Calculated properties

Calculations on a (001)-oriented surface of Ge1 Pt1 Yb1 [Pnma] (11.2 Å thick film) with r2SCAN yield an electron work function of 2.92 eV.
With r2SCAN, we obtain for a (111)-oriented surface of A15 Cr₃Ir (top layer Ir, then 3 Cr) an electron work function of 4.19 eV.